compound, space group, functional, result
CsAu3, I41/amd, DFT (r2SCAN), decomposition energy ΔEd (compound minus competing phases) 11 meV atom⁻¹; total DOS at the Fermi energy 0.14 per eV per atom
Cd3MnNaP3, No. 160, r2SCAN+rVV10, decomposition energy ΔEd (compound minus competing phases) 39 meV atom⁻¹
FeThSi, No. 109, DFT (r2SCAN), decomposition energy ΔEd (compound minus competing phases) 65 meV atom⁻¹; total DOS at the Fermi energy 0.58 per eV per atom
BaSnTeS, P4mm, r2SCAN+rVV10, decomposition energy ΔEd (compound minus competing phases) 36 meV atom⁻¹
Al2ScN3, No. 160, r2SCAN+rVV10, decomposition energy ΔEd (compound minus competing phases) 170 meV atom⁻¹
Ti9O, No. 12, DFT-PBE, decomposition energy ΔEd (compound minus competing phases) 26 meV atom⁻¹
sodium bismuth titanate, No. 99, DFT (r2SCAN), decomposition energy ΔEd (compound minus competing phases) 14 meV atom⁻¹
Ba2La2Cu4O9, P4mm, DFT (r2SCAN), decomposition energy ΔEd (compound minus competing phases) 43 meV atom⁻¹; total DOS at the Fermi energy 0.03 per eV per atom